Calculated properties

Crystal & Space group & Theory & Remark & Magnetic moment per formula unit [μB] \\
\hline
Ba2Sc2O5 & Ima2, #46 & r2SCAN & - & 0.00 \\
Na3GaF6 & Ia-3 & HSE06 & - & 0.00 \\
Fe53Au & R32, #155 & r2SCAN & - & 146.99 \\
two-layer pseudowollastonite (calcium metasilicate) & - & r2SCAN+rVV10 & - & 0.00 \\
ZrTa3C4 & R-3m, #166 & r2SCAN & - & 0.00 \\
Sb2MnFeO6 & R3, #146 & PBE & not the ground state & 7.44 \\
Sr2LuTaO6 & C2/m, #12 & HSE06 & - & 0.00 \\
CaLaNiTaO6 & P21, #4 & r2SCAN+U & - & 0.00 \\
BeTh2O5 & Cm, #8 & HSE06 & - & 0.00 \\
Y4InAlSi4 & P4/m, #83 & revTPSS & - & 0.00 \\
Rb2(SeH)I & R3m, #160 & r2SCAN+rVV10 & - & 0.00 \\
LaZn13 & Fm-3c, #226 & r2SCAN & - & 0.00 \\
CrFePt2 & Pmmm, #47 & PBE & - & 0.00 \\
TlOCl & Pmmn & optB86b-vdW & - & 0.00 \\
CaRu2Se5 & P-1, #2 & r2SCAN & - & 0.00 \\
melilite-type Sr2CoGe2O7 & - & r2SCAN+U & - & 0.00 \\
Rb2VBrCl6 & C2, #5 & r2SCAN+rVV10 & - & 0.00 \\
zirconium nitride (ZrN) & P63/mmc, #194 & r2SCAN & - & 0.00 \\
AlCoF6 & R-3, #148 & HLE17 & another spin order may be lower & 4.0 \\
Ba2Zn2GaGe & P-6m2, #187 & r2SCAN & - & 0.27 \\
Fe6SbSi & P4/mmm & r2SCAN & doubtful: it relaxed to a cell whose proportions differ from the given one's by over 8%; another spin order may be lower & 14.72 \\
BaSc2O4 & Cmcm & r2SCAN & - & 0.00 \\
Ba2Sr9Ca & P4/mmm, #123 & r2SCAN & - & 2.0 \\
Na2MnSnI6 & R3, #146 & HISS & other calculations of this phase find no net moment & 5.0 \\